crystal	space group	functional	remark	result
Ni2PtZn	I-4m2	DFT (r2SCAN)	-	unit cell volume (Z = 2) 99.44 Å³
beta-GaAlO3	-	DFT (PBEsol)	-	volume of the unit cell (Z = 4) 202.0 Å³
AlSb	Pa-3	MACE-MPA-0 (machine-learned potential)	-	unit cell volume 444.5 Å³; number of atoms in the cell 16
CuIrMg4Ge2	P-6m2	optB88-vdW	-	unit cell volume (8 atoms) 140.5 Å³; volume per atom 17.56 Å³
ordered CuGaSe0.5Te1.5	Fmm2	DFT (PBEsol)	doubtful: it relaxed to a cell whose proportions differ from the given one's by over 8%	volume of the unit cell 815.3 Å³; number of atoms in the cell 32
Sr2SeI2	P-3m1	r2SCAN+rVV10	-	unit cell volume (5 atoms) 194.2 Å³
CO2	Cmce	rVV10	-	conventional cell volume 167.8 Å³; number of atoms in the cell 12
AuPd3V4Ti8	Cm	DFT (PBEsol)	-	conventional cell volume 476.5 Å³; number of formula units Z 2
Na3Fr2I5	C2/m	HISS	-	unit cell volume (20 atoms) 893.6 Å³; volume per atom 44.68 Å³
MnUBa2O6	Fm-3m	DFT (r2SCAN)	-	unit-cell volume 604.4 Å³; number of formula units Z 4
ZrGa2SrO6	R32	DFT (PBEsol)	-	unit-cell volume (hexagonal axes, 30 atoms) 332.3 Å³
ScLiSe2	R-3m	DFT (r2SCAN)	-	unit cell volume (hexagonal axes, Z = 3) 247.7 Å³; volume per atom 20.64 Å³
Pt4ScCe	F-43m	DFT (r2SCAN)	-	unit cell volume 442.3 Å³; number of formula units Z 4; volume per atom 18.43 Å³
ordered InTe0.5S0.5	Ima2	hybrid DFT (HSE06)	-	cell volume 479.7 Å³; number of atoms in the cell 16; volume per atom 29.98 Å³
ordered Ga0.5In0.5P0.5Sb0.5	R3m	rev-vdW-DF2	-	unit cell volume (hexagonal axes) 338.0 Å³; number of atoms in the cell 12; volume per atom 28.17 Å³
orthorhombic perovskite NbRbO3	-	DFT (r2SCAN)	-	unit-cell volume (10 atoms) 137.8 Å³